Computed values

Compound	Theory	Net moment per formula unit [μB]
K2NiF4-type La2NiO4	r2SCAN	0.00